Crystal & Space group & Case & Functional & Remark & Result \\
\hline
2H-TaS2 & P63/mmc & +1.5% uniaxial strain along [1-100] & HSE06+D3(BJ) & - & frequency of the lowest Γ-point optical mode (negative values denote imaginary frequencies) 34.34 cm-1 \\
tellurantimony (Sb$_{2}$Te$_{3}$) & - & uniaxial strain ∥ [1$\bar{1}$00]: +1.6%, transverse dimensions constant & rVV10 & - & frequency of the lowest Γ-point optical mode (negative values denote imaginary frequencies) 42.60 cm-1 \\
Sn$_{2}$SiC & P3m1 & - & HSE06 & - & frequency of the lowest Γ-point optical mode (negative values denote imaginary frequencies) 60.48 cm-1 \\
GaAlBiSb & Cc & [001], [010] shear strain component = +3% & r2SCAN & - & frequency of the lowest Γ-point optical mode (negative values denote imaginary frequencies) 48.26 cm-1 \\
Y$_{2}$AuZn & P4/mmm & - & MACE-MPA-0 (machine-learned potential) & - & frequency of the lowest Γ-point optical mode (negative values denote imaginary frequencies) 65.98 cm-1 \\
Ba$_{4}$BiAsO$_{8}$ & Cmmm & uniaxial strain ∥ [100]: +1.5%, transverse dimensions constant & PBEsol & - & frequency of the lowest Γ-point optical mode (negative values denote imaginary frequencies) -61.50 cm-1 \\
HfRuTiSi$_{2}$ & I$\bar{4}$m2 & at the lattice parameters of HfRuNiSi$_{2}$ & r2SCAN & - & frequency of the lowest Γ-point optical mode (negative values denote imaginary frequencies) 131.9 cm-1 \\
LaPtGe$_{3}$ & I4mm & - & PET-OMAD-S (machine-learned potential) & - & frequency of the lowest Γ-point optical mode (negative values denote imaginary frequencies) 47.85 cm-1 \\
Mn2Ru4SiGe & P4/mmm & - & PBEsol & - & frequency of the lowest Γ-point optical mode (negative values denote imaginary frequencies) 137.1 cm-1 \\
MnCo2Sn & Fm-3m & +3% biaxial strain in the (001) plane & HSE06 & doubtful & frequency of the lowest Γ-point optical mode (negative values denote imaginary frequencies) 143.1 cm-1 \\
Zr$_{4}$RhGe & I422 & - & PBEsol & - & frequency of the lowest Γ-point optical mode (negative values denote imaginary frequencies) 70.80 cm-1; phonon resistivity ρ$_{ph}$ perpendicular to c at room temperature 214.9 μΩ·cm; phonon-limited electrical resistivity ρ$_{c}$ at room temperature 46.05 μΩ·cm; total EPC strength λ 0.636; electron mean free path at room temperature 2.335 nm \\
InSeH & P1 & - & rVV10 & - & frequency of the lowest Γ-point optical mode (negative values denote imaginary frequencies) 36.63 cm-1 \\
In$_{5}$AlP$_{6}$ & P$\bar{4}$m2 & - & PET-OMat-S (machine-learned potential) & - & frequency of the lowest Γ-point optical mode (negative values denote imaginary frequencies) 48.55 cm-1; lattice thermal conductivity at room temperature, averaged over x, y and z 30.14 W/mK; κ$_{lat}$ ⊥ c at room temperature 34.24 W/mK; κ$_{ph}$ ∥ c at room temperature 21.94 W/mK; average lattice thermal conductivity of the isotopically pure crystal at room temperature 30.26 W/mK \\
Sr$_{3}$Bi$_{2}$ & P$\bar{3}$m1 & - & PBEsol & - & frequency of the lowest Γ-point optical mode (negative values denote imaginary frequencies) 55.47 cm-1; lattice thermal conductivity at room temperature, averaged over x, y and z 1.274 W/mK; κ$_{lat}$ ⊥ c at room temperature 1.272 W/mK; κ$_{ph}$ ∥ c at room temperature 1.277 W/mK; average lattice thermal conductivity of the isotopically pure crystal at room temperature 1.275 W/mK \\
SrCaAsCl & R3m & - & PET-OMat-S (machine-learned potential) & - & frequency of the lowest Γ-point optical mode (negative values denote imaginary frequencies) 66.86 cm-1 \\
ordered GaP$_{0.2}$As$_{0.8}$ & I$\bar{4}$m2 & biaxially strained by +1.6% in the (001) plane & PET-MAD-S 1.6 (machine-learned potential) & - & frequency of the lowest Γ-point optical mode (negative values denote imaginary frequencies) 63.38 cm-1 \\
Hf$_{2}$Cu$_{2}$AlSiAs$_{2}$ & P$\bar{4}$m2 & - & PET-OMat-S (machine-learned potential) & - & frequency of the lowest Γ-point optical mode (negative values denote imaginary frequencies) 68.78 cm-1 \\
BiTeS & C2/m & uniaxial [010] strain of +1.2% & PBEsol & - & frequency of the lowest Γ-point optical mode (negative values denote imaginary frequencies) 27.66 cm-1 \\
AgRbBi$_{2}$S$_{4}$ & C2 & - & PET-OMAD-S (machine-learned potential) & - & frequency of the lowest Γ-point optical mode (negative values denote imaginary frequencies) -49.53 cm-1 \\
V7Ge & Pm-3 & - & HSE06 & - & frequency of the lowest Γ-point optical mode (negative values denote imaginary frequencies) 138.6 cm-1 \\
PtCd$_{5}$ & Cmmm & - & PBEsol & - & frequency of the lowest Γ-point optical mode (negative values denote imaginary frequencies) 69.38 cm-1 \\
Zr$_{4}$In$_{2}$N & I4$_{1}$/amd & - & PBEsol & - & frequency of the lowest Γ-point optical mode (negative values denote imaginary frequencies) 57.53 cm-1 \\
Sc2HfInC & P4/mmm & - & PET-OMAD-S (machine-learned potential) & - & frequency of the lowest Γ-point optical mode (negative values denote imaginary frequencies) 119.1 cm-1 \\
SrAu2GaSn & I-4m2 & - & HSE06 & - & frequency of the lowest Γ-point optical mode (negative values denote imaginary frequencies) 43.67 cm-1 \\